When orthorhombic CaMo₂O₄ [Pnma] is calculated with r²SCAN+U, the distance to the next valence band of its spin is 0.00 eV.
We ran r²SCAN+rVV10 on monoclinic Cs₃CeU₂S₆ [C2/m] and found that its distance to the next valence band of its spin is 0.00 eV.
When monoclinic TlHgRu₂O₈ [C2/m] is calculated with r2SCAN, the distance to the next valence band of its spin is 0.27 eV.
When Na5UTe5 [C2/m] is calculated with r²SCAN+rVV10, the distance to the next valence band of its spin is 0.00 eV.
When triclinic RbAg₂ThCl₈ [P-1] is calculated with r²SCAN+rVV10, the distance to the next valence band of its spin is 0.07 eV.
We ran r2SCAN on monoclinic CuP₃O₉ [Cc] and found that its distance to the next valence band of its spin is 0.05 eV and its distance to the valence top of the other spin is 0.08 eV.
When trigonal Cs₃Mg₂PuCl₉ [P-3m1] is calculated with r²SCAN+rVV10, the distance to the next valence band of its spin is 0.00 eV.
We ran r2SCAN on orthorhombic CuCdPtO₄ [Imma] and found that its distance to the next valence band of its spin is 0.09 eV.
When trigonal KMgUCl₆ [P-31c] is calculated with r²SCAN+U, the distance to the next valence band of its spin is 0.00 eV.
We ran r2SCAN on hexagonal AgAuCr₂Se₄ [P-6m2] and found that its distance to the next valence band of its spin is 0.00 eV.
We ran r²SCAN+U on UTa3O10 [Fddd] and found that its distance to the next valence band of its spin is 0.00 eV and its distance to the valence top of the other spin is 1.21 eV.
When orthorhombic Gd₂MnN₃ [Immm] is calculated with r2SCAN, the distance to the next valence band of its spin is 0.13 eV.
We ran r²SCAN+U+rVV10 on CsCeCo2Br8 [R-3] and found that its distance to the next valence band of its spin is 1.00 eV and its distance to the valence top of the other spin is 0.97 eV.
When cubic Sr₂BiFeO₆ [Fm-3m] is calculated with r²SCAN+U, the distance to the next valence band of its spin is 0.74 eV.
We ran r²SCAN+rVV10 on Tl3Bi2CrS6 [C2/m] and found that its distance to the next valence band of its spin is 0.09 eV.
We ran r²SCAN+rVV10 on orthorhombic BaSrMnTe₃ [Cmcm] and found that its distance to the next valence band of its spin is 0.00 eV.
We ran r²SCAN+U+rVV10 on monoclinic Tl₂MnPuCl₈ [P2/m] and found that its distance to the next valence band of its spin is 0.26 eV.
When Cs2TlNiOF5 [I4mm] is calculated with r²SCAN+U, the distance to the next valence band of its spin is 0.00 eV.
When NiAlAtO6 [P42nm] is calculated with r²SCAN+U, the distance to the next valence band of its spin is 0.00 eV.
We ran r2SCAN on monoclinic EuHf(PO₄)₂ [C2/m] and found that its distance to the next valence band of its spin is 0.00 eV.
When Cs₂Co(SO₄)₂·6H₂O Tutton's salt is calculated with r²SCAN+U, the distance to the next valence band of its spin is 0.00 eV and the distance to the valence top of the other spin is 0.35 eV.
When triclinic RbRa₂Fe₂F₉ [P1] is calculated with r²SCAN+U, the distance to the next valence band of its spin is 1.76 eV and the distance to the valence top of the other spin is 0.06 eV.
We ran r²SCAN+U on rhombohedral RbUCl₆ [R-3m] and found that its distance to the next valence band of its spin is 0.00 eV.
We ran r²SCAN+rVV10 on monoclinic CsNaOsCl₆ [C2] and found that its distance to the next valence band of its spin is 0.47 eV.